Computed values

[r²SCAN+rVV10 with HSE06 band edges] C₂H₄CdN₈O₂ in P-1, Va(N), on the 2i (0.24, 0.89, 1.0) site: unpaired electron count at charge +1 = 0.00, unpaired electron count at charge 0 = 1, unpaired electron count at charge -1 = 0.00
[revPBE] cubic vanadium nitride (remark: in its own antiferromagnetic order): magnetic moment per atom = 0.00 Bohr magnetons per atom
[DFT (r2SCAN)] Rh₆SiB₂ in Immm: worst-axis resistivity scaling figure of merit ρ0 × λ = 18.1 ×10⁻¹⁶ Ω m²
[r²SCAN+rVV10] rhombohedral SrSn₂As₂(0001)/cubic gallium phosphide (110) junction: shortest distance across the interface = 2.76 Å, interface dipole potential = -0.80 eV
[r²SCAN+rVV10 with HSE06 band edges] hexagonal rhenium(10-11)/monoclinic yttrium tantalate (001) (remark: this method failed a lab check: a barrier's change between two metals on one substrate): electron injection barrier = 1.33 eV, hole injection barrier = 4.30 eV
[hybrid DFT (HSE06)] PdMgRbF₆ in Imma: calculated smallest valence-to-conduction band separation at the same k-point = 2.94 eV
[DFT (r2SCAN)] BaIrTeO6 in P312: average Ba vibrational frequency ωav = 93 1/cm, average Ir vibrational frequency ωav = 190 1/cm, average Te vibrational frequency ωav = 242 1/cm, average O vibrational frequency ωav = 446 1/cm
[DFT (r2SCAN)] Cu₃Pd₄Mg₂ in C2/m: B0 = 135 GPa